Compound, Space group, Case, Theory, Remark, ΔE vs. the calculation with initially parallel spins [meV per Mn atom]
hexagonal Mn₄SnSb₃, "P6̄m2, hexagonal", up-up-down magnetic order, DFT (r2SCAN), doubtful, 126.2